Ca4C3 (C2/m) | r2SCAN | density ρ: 2.13 g/cc | energy relative to the most stable decomposition products: 132 meV per atom | E_coh: 4.52 eV atom⁻¹ | DOS at the Fermi level: 0.36 per eV per atom
K₂Ba₂SCl₄ (P4/nmm) | r2SCAN | density ρ: 3.07 g/cc | energy relative to the most stable decomposition products: 61 meV per atom | E_coh: 4.00 eV atom⁻¹
Li₂ScTlS₂Se₂ (P1) | HSE06 | density ρ: 4.029 g/cc | ⟨d_NN⟩: 2.491 angstrom | a-axis length: 5.877 angstrom | unit-cell parameter b: 5.881 angstrom | unit-cell parameter c: 7.120 angstrom | average nearest-neighbor distance around Tl (CN = 4): 2.597 angstrom
In₃N (P3̄m1) | r2SCAN | density ρ: 6.77 g/cc | energy relative to the most stable decomposition products: 117 meV per atom | E_coh: 2.93 eV atom⁻¹ | DOS at the Fermi level: 0.25 per eV per atom
Pt9Si (P4/m) | r2SCAN | density ρ: 19.69 g/cc | energy relative to the most stable decomposition products: 105 meV per atom | E_coh: 5.72 eV atom⁻¹ | DOS at the Fermi level: 0.93 per eV per atom
YSeS (P2₁/c) | r2SCAN | density ρ: 5.07 g/cc | energy relative to the most stable decomposition products: 80 meV per atom | E_coh: 5.07 eV atom⁻¹
chalcopyrite In₀.₅Ga₀.₅Sb | r2SCAN | density ρ: 5.58 g/cc | energy relative to the most stable decomposition products: 7 meV per atom | E_coh: 2.82 eV atom⁻¹
La₃IrIn₅ (P6̄2m) | r2SCAN | density ρ: 8.14 g/cc | energy relative to the most stable decomposition products: -11 meV per atom | E_coh: 4.15 eV atom⁻¹ | DOS at the Fermi level: 0.46 per eV per atom